compound & symmetry & theory & result \\
\hline
Sr2OsTaO6 (001) & C2/m & DFT-r2SCAN & surface formation energy 1.39 J/m^2 \\
CoNi2Sb6 & P-31m & DFT-r2SCAN & shear modulus G 69.9 GPa; Young modulus 170 GPa; ν 0.22; density 8.05 g cm⁻³; inverse volume compressibility 99.1 GPa; universal anisotropy index A^U 0.53 \\
MoIr2Al & P4/mmm & DFT-PBEsol & cell volume per atom 14.0 Å³/atom \\
ZnCdSe (62.5% Zn)/HgZnSe (18.75% Hg) interface grown on GaAs(001) & - & HSE06 + spin-orbit coupling & Ec(second layer) - Ec(first layer) -0.072 eV; Ev(first layer) - Ev(second layer) -0.090 eV; calculated energy gap of the first layer 1.821 eV; calculated energy gap of the second layer 1.659 eV \\
ScCuIn & P6_3/mmc & AM05 & electronic density of states near the Fermi level (within about 0.2 eV) 0.727 states/eV per atom \\
BaCo(CO3)F2 & P63 & r2SCAN+U & shortest C–O distance 1.28 Å; shortest Co–F distance 1.96 Å; shortest Ba–F distance 2.84 Å \\
Ba2Sr2Zn & I4/mmm & DFT-r2SCAN & site-resolved magnetic moment (Ba) 0.04 Bohr magnetons; site-resolved magnetic moment (Zn) 0.14 Bohr magnetons \\
ScMoO2 & C2/c & r2SCAN+U & density 5.14 g cm⁻³; decomposition energy ΔEd (compound minus competing phases) 277 meV per atom \\